Calculated properties

r2SCAN+rVV10 run on Sr2BiInO6 (space group P21/c) finished: unit cell volume = 281.8 Å³, number of formula units Z = 2, volume per atom = 14.09 Å³
DFT-r2SCAN run on SrThBr6 (space group R-3) finished: unit cell volume (hexagonal axes, Z = 3) = 912.3 Å³
PET-MAD-S 1.6 (machine-learned potential) run on cubic ZrCaF6 (space group Fm-3m) finished: unit cell volume (Z = 4) = 621.9 Å³
DFT-r2SCAN run on YCuSn (space group P63mc) finished: unit cell volume (6 atoms) = 129.0 Å³
PBE+D3(BJ) run on Nb2SSe2Te (space group P3m1) finished: unit cell volume = 129.2 Å³, number of formula units Z = 1
DFT-r2SCAN run on Cd8Mg2S6Te3Se (space group Pm) finished: unit cell volume (20 atoms) = 563.0 Å³, volume per atom = 28.15 Å³
DFT-r2SCAN run on CoZnSe2 (space group P-4m2) finished: unit cell volume = 438.6 Å³, number of formula units Z = 5
SevenNet-0 (machine-learned potential) run on SnSi3O8 (space group P2/m) finished: unit cell volume (12 atoms) = 109.4 Å³, volume per atom = 9.115 Å³